Calculated properties

r2SCAN gives YZr₂In [P4/mmm, tetragonal] a ΔE_f of -0.22 eV atom⁻¹.